Calculated properties

* Mo2ZnO7 (R-3): r2SCAN unit cell volume (hexagonal axes) 551.4 Å³, number of formula units Z 3
* CdBaSb2 (I4/mmm): PBEsol unit cell volume (16 atoms) 490.7 Å³
* RuCa2O5 (P2_1/c): r2SCAN unit cell volume 400.0 Å³, number of atoms in the cell 32
* In4CdAs4Se (R3m): MACE-MPA-0+D3(BJ) (machine-learned potential) unit cell volume (hexagonal axes, 30 atoms) 864.3 Å³
* InClBr2 (P1): r2SCAN+D3(BJ) unit cell volume (8 atoms) 239.8 Å³
* Pd2AsTe (P2_1/c): PBEsol unit cell volume (16 atoms) 303.8 Å³
* scheelite-type thallium(I) perrhenate: HSE06+D3 unit cell volume (Z = 4) 458.6 Å³
* Mn5MgO8 (I-4m2): r2SCAN+U unit cell volume 311.6 Å³, number of atoms in the cell 28
* Al2Si2O7 (C2/c): MACE-MPA-0 (machine-learned potential) unit cell volume (44 atoms) 478.8 Å³
* MgTiAu4 (Cmmm): LDA unit cell volume (12 atoms) 195.3 Å³, volume per atom 16.28 Å³
* RbNiO6I (P312): PET-OMat-S (machine-learned potential) unit cell volume (9 atoms) 142.8 Å³, volume per atom 15.87 Å³
* Ge3SnSi2N8 (R-3m): PET-OMAD-S (machine-learned potential) unit cell volume (hexagonal axes) 416.4 Å³, number of atoms in the cell 42
* Sc2Cr3O12 (scandium chromate) (P2_13): r2SCAN unit cell volume (Z = 4) 1180 Å³, volume per atom 17.36 Å³
* Co15Mn2Ce2 (R-3m): r2SCAN unit cell volume (hexagonal axes, Z = 3) 739.9 Å³
* Mg3ZrRh4 (R-3m): PBEsol unit cell volume (hexagonal axes, Z = 3) 366.5 Å³
* L21 InMnPd2: r2SCAN unit cell volume (16 atoms) 259.2 Å³